Simulation summary

At the r²SCAN level, hexagonal CuLuO2 [No. 194] shows a r2SCAN-BTE phonon thermal conductivity at 300 K, maximised over all directions of 21.40 W/m-K and a κL(isotopically pure)/κL(natural) − 1 (r2SCAN, 300 K) of 1.07 %.
At the r2SCAN+rVV10 level, ZnBe2Se3 [Imm2] (temperature: 300, grain: 20) shows a r2SCAN-BTE phonon thermal conductivity at 300 K, maximised over all directions of 29.99 W/m-K, a mean κ_lat at 300 K with no phonon–isotope scattering (r2SCAN phonon BTE) of 27.60 W/m-K, a fractional four-phonon contribution to the inverse lifetime of heat-carrying phonons at 300 K from Boltzmann transport theory at the r2SCAN level of 6.6 %, a thermal-conductivity-weighted median phonon mean free path at 300 K from r2SCAN BTE calculations of 173.8 nm, a lattice contribution to the thermal conductivity along a at 300 K (Boltzmann transport, r2SCAN functional) of 29.99 W/m-K and a r2SCAN lattice thermal conductivity κL in the b direction at 300 K from the phonon Boltzmann equation of 21.04 W/m-K.
According to r²SCAN, rhombohedral Cd2Mg2SeS3 [No. 160] (temperature: 300) has a r2SCAN-BTE phonon thermal conductivity at 300 K, maximised over all directions of 8.25 W/m-K, a mean κ_lat at 300 K with no phonon–isotope scattering (r2SCAN phonon BTE) of 6.91 W/m-K, a fractional four-phonon contribution to the inverse lifetime of heat-carrying phonons at 300 K from Boltzmann transport theory at the r2SCAN level of 23.0 %, a thermal-conductivity-weighted median phonon mean free path at 300 K from r2SCAN BTE calculations of 32.5 nm, a lattice contribution to the thermal conductivity along a at 300 K (Boltzmann transport, r2SCAN functional) of 8.25 W/m-K and a r2SCAN lattice thermal conductivity κL in the b direction at 300 K from the phonon Boltzmann equation of 8.25 W/m-K.
At the r2SCAN+rVV10 level, monoclinic Mo2SiSe2S4 [No. 12] shows a r2SCAN-BTE phonon thermal conductivity at 300 K, maximised over all directions of 50.38 W/m-K.